{"formula": "K₂Li₂NpTe₄ (potassium lithium neptunium telluride)", "sg": "C2/m", "xc": "r2SCAN+rVV10", "nearest-neighbour bond length d(Li–Te) [Å]": 2.74, "nearest-neighbour bond length d(Np–Te) [Å]": 3.06, "nearest-neighbour bond length d(K–Te) [Å]": 3.56}
{"formula": "MgGa₂SiAs₄", "sg": "I4̄2m", "case": "V_As center, in the growth that favours it most", "xc": "r2SCAN with HSE06 band edges", "defect formation energy at the valence band maximum (q = -3) [eV]": 7.02}
{"formula": "Mg₃Ti₂O₇ (magnesium titanium oxide)", "sg": "Cmc2₁", "case": "valence-band holes", "xc": "r2SCAN + SOC", "maximum PF/τ at room temperature [×10¹⁰ W/(m K² s)]": 9.8, "maximum PF/τ at 600 K [×10¹⁰ W/(m K² s)]": 16, "maximum PF/τ at 900 K [×10¹⁰ W/(m K² s)]": 20}
{"formula": "Si₄S₇O", "sg": "P1", "xc": "DFT-HSE06", "calculated band gap Eg [eV]": 3.53}